With r2SCAN, we obtain for monoclinic Y2Rh2Al3 [C2/m, #12] a bare intraband plasma frequency ħω_p of 3.99 eV, a minimum Drude plasma frequency over polarization directions of 3.28 eV, a lowest-energy plasmon of 15.05 eV, a −ε′/ε″ (633 nm) of 0.29, a solar absorptivity of the opaque material of 42 % and a T_lum (film thickness 10 nm) of 35 %. Calculations on trigonal terbium oxide selenide [P-3m1, #164] with r2SCAN (remark: 4f levels left out) yield an E_hull of 0.0 meV per atom and a ρ of 8.13 g/cc. Calculations on Sc6CrO12 [R-3] with r²SCAN shifted to the HSE06 gap yield a refractive index for 589 nm light polarised normal to the c axis of 3.91 and a n_c(589 nm) of 3.74. Calculations on cubic K2PdH6 [Fm-3m, #225] with SOGGA (remark: doubtful) yield a direction-averaged hole mass m_h (harmonic mean) of 2.553 mₑ. Calculations on Zr6TaSbO17 [Ima2] with r2SCAN yield a bulk modulus of 220 GPa. With r2SCAN, we obtain for Ga2Al3As5 [Cm] (-1.6% uniaxial strain along [100]) a lowest optical-branch frequency at the BZ center (negative for an imaginary mode) of 75.65 1/cm. With r²SCAN+rVV10, we obtain for triclinic C9H8Cl3NO2 [P-1, #2] an elastic modulus c11 of 21.9 GPa, an elastic modulus c12 of 10.6 GPa, an elastic modulus c13 of 11.2 GPa, an elastic modulus c22 of 17.3 GPa, an elastic modulus c23 of 5.8 GPa and an elastic modulus c33 of 25.0 GPa. With r²SCAN+D4, we obtain for orthorhombic K2NaLiTeSe [I2_12_12_1, #24] a theoretical energy gap of 2.85 eV.